Computed values

Fr2ThPo3 (C2/m) | r2SCAN+rVV10 | mean Bader charge (Fr): 0.74 e | mean Bader charge (Th): 1.96 e | mean Bader charge (Po): -1.14 e
amorphous SiO2/largely crystalline HfO2 with an oxide layer of Zr | r2SCAN with HSE06's opening (remark: a learned potential made the glass) | calculated slab gap: 5.052 eV